## monoclinic Na₃SnSi₃O₉F (#12), n-type carriers
HSE06 with spin–orbit coupling results
Seebeck coefficient S at T = 900 K and doping concentration 1e+18 cm⁻³: -552 uV/K
Seebeck coefficient S at T = 900 K and doping concentration 1e+19 cm⁻³: -355 uV/K
Seebeck coefficient S at T = 900 K and doping concentration 1e+20 cm⁻³: -170 uV/K

## monoclinic ZnGe₂O₅ (#15)
HSE06 hybrid DFT results
average volume per atom: 11.3 Å³ per atom

## monoclinic Ba₂RhAu (#11)
r2SCAN meta-GGA results
average volume of barium atoms by Bader partitioning: 29.0 Å^3
average volume of rhodium atoms by Bader partitioning: 31.6 Å^3
average volume of gold atoms by Bader partitioning: 33.2 Å^3

## tetragonal TiNiAl₂ (#123)
r2SCAN meta-GGA results
D(E_F): 0.45 per eV per atom